First-principles data

Within r2SCAN, TeSeO4 (Cc, #9) is found to have a vibrational free energy (50 K) of 62 meV/atom, a vibrational free energy (100 K) of 59 meV/atom, a vibrational free energy (200 K) of 46 meV/atom, a vibrational free energy (298 K) of 25 meV/atom, a vibrational free energy (600 K) of -76 meV/atom and a vibrational free energy (1000 K) of -265 meV/atom.